DFT results

A-Gd2O3, -3.6% (10-10) biaxial strain by r2SCAN -> maximum spin magnetic moment on a single atom 6.905 μB, E_strain 17.15 meV per atom, average in-plane stress (tensile positive) -5.513 GPa
NaCrSe2 (#164), at a pressure of 1.5 GPa by WC -> maximum spin magnetic moment on a single atom 2.765 μB, magnetocrystalline anisotropy energy (MAE, easy axis positive) 0.005 meV per atom, magnetocrystalline anisotropy constant K (K > 0 for an easy axis) 0.040 MJ/m³, atomic orbital magnetic moment (most magnetic element) 0.001 μB; vs experimental value: NaCrSe2 (R-3m) at ambient pressure: ordered moment = 2.36 μB (for Cr, powder neutron diffraction)
MnSnF6 (#225) by TPSS (remark: not the ground state) -> maximum spin magnetic moment on a single atom 4.591 μB
cubic perovskite TlNiF3, +2% (110) biaxial strain by r2SCAN -> maximum spin magnetic moment on a single atom 1.737 μB, E_strain 4.966 meV per atom, average in-plane stress (tensile positive) 2.856 GPa